AuCu$_{2}$Co (F$\bar{4}$3m) by DFT (PBE) (remark: another spin order may be lower) => magnetic moment 1.74 μB/formula unit